Compound & Symmetry & Method & Result \\
\hline
rhombohedral C$_3$Ge$_5$Si$_7$Sn & R3m & PBEsol & cell volume V (hexagonal axes, Z = 3) 843.3 Å³ \\
alpha-quartz GeO$_2$ & - & rigid-ion Morse (force field) & cell volume V (Z = 3) 149.6 Å³ \\
orthorhombic CaNb$_2$O$_6$ & Pbcn & revPBE+D3 & cell volume V (36 atoms) 453.6 Å³ \\
monoclinic In$_6$S$_7$ & P2$_1$/m & r2SCAN & cell volume V (26 atoms) 609.2 Å³ \\
pyrite-type PdSb$_2$ & - & PET-OMat-S (machine-learned potential) & cell volume V 283.5 Å³; number of atoms in the cell 12 \\
zinc-blende SiGe & F-43m & PBEsol & cell volume V 171.6 Å³; number of formula units Z 4 \\
tetragonal AlH$_5$Li$_2$ & P4/mmm & SevenNet-0 (machine-learned potential) & cell volume V (8 atoms) 80.25 Å³ \\
BaCuSF & P4/nmm & LDA & cell volume V 141.0 Å³; number of atoms in the cell 8 \\